{"compound": "BaCaGa4Pt2", "space_group": "Amm2", "method": "r2SCAN", "energy above the ground-state hull [meV/atom]": 54, "cohesion energy [eV/atom]": 4.13, "DOS(EF) [per eV per atom]": 0.43, "bare Sommerfeld coefficient [mJ/(mol K²)]": 8.08, "theoretical density [g/cc]": 8.02, "heat of formation with spin-orbit effects included [eV/atom]": -0.763}
{"compound": "Cs5Hg19", "space_group": "I4/m", "method": "r2SCAN", "energy above the ground-state hull [meV/atom]": 0.0, "cohesion energy [eV/atom]": 0.76, "DOS(EF) [per eV per atom]": 0.36, "bare Sommerfeld coefficient [mJ/(mol K²)]": 20.2, "theoretical density [g/cc]": 9.26, "heat of formation with spin-orbit effects included [eV/atom]": -0.251}
{"compound": "BrCl7Sc3", "space_group": "Cm", "method": "r2SCAN+rVV10", "energy above the ground-state hull [meV/atom]": 21, "cohesion energy [eV/atom]": 4.48, "DOS(EF) [per eV per atom]": 0.42, "bare Sommerfeld coefficient [mJ/(mol K²)]": 10.9, "theoretical density [g/cc]": 2.77}
{"compound": "ZrCu6Si2", "space_group": "P4/mmm", "method": "r2SCAN", "energy above the ground-state hull [meV/atom]": 44, "cohesion energy [eV/atom]": 4.52, "DOS(EF) [per eV per atom]": 0.35, "bare Sommerfeld coefficient [mJ/(mol K²)]": 7.38, "theoretical density [g/cc]": 7.48}